First-principles data

According to r²SCAN+rVV10, Tl2SeO3 [P321] has a net magnetic moment μ of 0.0 μB/atom.
According to PET-OMAD-S+D3(BJ) (machine-learned potential), trigonal Al<sub>2</sub>InN<sub>3</sub> [P3m1, trigonal] has an isotropic average of the lattice thermal conductivity tensor at 300 K of 84.48 W m⁻¹ K⁻¹, a 300 K lattice thermal conductivity (LTC) transverse to the c axis of 105.0 W m⁻¹ K⁻¹, a phonon thermal conductivity along the c-axis at 300 K of 43.47 W m⁻¹ K⁻¹ and a mean κ<sub>lat</sub> of the monoisotopic crystal at T = 300 K of 84.98 W m⁻¹ K⁻¹.